At the GGA-PBEsol level, alpha-AlF3 (R-3c) (+1.5% biaxial strain in the (0001) plane) shows a calculated band-gap energy of 7.67 eV. Experimentally, unstrained AlF3 (R-3c) has a band gap of 11.0 eV (approximate value).